When monoclinic SrV4O8 [C2/m] is calculated with r2SCAN, the total spin moment is 1.76 μB per formula unit.
When tetragonal NdSn2Sb2 [P4/nmm] is calculated with r2SCAN+rVV10 (remark: 4f moments left out), the total spin moment is 0.00 μB/formula unit.
We ran r2SCAN+rVV10 on orthorhombic Cs3Pt2Ge2Cl [Pmmn] and found that its magnetic moment is 0.00 μB/formula unit.
We ran HSE03 on Ce2Ru2Al2C [C2/m] (remark: another spin order may be lower) and found that its net moment m per formula unit is 2.05 Bohr magnetons.
When KPuSe2 [R-3m] is calculated with r2SCAN+rVV10, the net magnetic moment is 5.0 μB/formula unit.
We ran r2SCAN+rVV10 on orthorhombic Rb3In2Sb2 [Immm] and found that its net magnetic moment is 0.00 μB per formula unit.
When orthorhombic HfNbB4 [Immm] is calculated with r2SCAN, the total spin moment is 0.00 μB/formula unit.
We ran r2SCAN on tetragonal Ce2Rh4Pt2B [P4/mmm] and found that its total magnetic moment is 0.00 μB per formula unit.
When orthorhombic NiNb2O6 [Cmmm] is calculated with HSE06 (remark: not the ground state), the magnetic moment is 2.00 μB per formula unit.
When tetragonal TaPt12In3 [P4/mmm] is calculated with r2SCAN, the total spin moment is 0.00 μB/formula unit.
We ran r2SCAN+rVV10 on cubic Hf3As4 [I-43d] and found that its magnetic moment per formula unit is 0.00 μB.
We ran r2SCAN+U on monoclinic CrO [C2] and found that its total spin moment is 0.00 μB/formula unit.
We ran r2SCAN on cubic Re4As5S4 [F-43m] and found that its total spin moment is 0.00 μB/formula unit.
We ran r2SCAN+rVV10 on trigonal ArW2Te4 [P-3m1] and found that its magnetic moment is 0.00 μB/formula unit.
We ran r2SCAN on orthorhombic Ru2Re3O12 [Cmm2] (remark: the magnetic order is undecided) and found that its magnetic moment per formula unit is 1.09 μB.
When tetragonal ZrTi2GaC [P4/mmm] is calculated with r2SCAN, the magnetic moment is 1.0 μB per formula unit.
When TaP2 [C2/m] is calculated with r2SCAN+rVV10, the magnetic moment is 0.00 μB per formula unit.
We ran r2SCAN on rhombohedral Ba2SrPd2 [R-3] and found that its total spin moment is 0.00 μB/formula unit.
We ran r2SCAN on Li2NiMo3N6 [P63/mcm] and found that its magnetic moment is 0.00 μB/formula unit.
When rhombohedral MgThGe3O9 [R-3] is calculated with r2SCAN, the net magnetic moment is 0.00 μB/formula unit.
We ran PBE+U on RbKFe2F6 [P4/mmm] and found that its total magnetic moment is 0.00 μB per formula unit.
We ran PBEsol on cubic Ag2CoSn [Fm-3m] (remark: another spin order may be lower) and found that its net moment per formula unit is 1.44 μB.
We ran HSE06 on monoclinic Na3TaO4 [C2/m] and found that its net magnetic moment is 0.00 μB/formula unit.
When tetragonal Y2Sc2Ge2O [I4/mmm] is calculated with r2SCAN, the total magnetic moment per formula unit is 1.64 μB.